HSE06 predicts that Li2TlTaS4 (lithium thallium tantalum sulfide) in I-42m has a computed smallest direct band-gap energy E_g,dir of 2.83 eV, a computed band gap including spin-orbit coupling of 2.77 eV and a computed SOC-corrected minimum direct gap of 2.77 eV.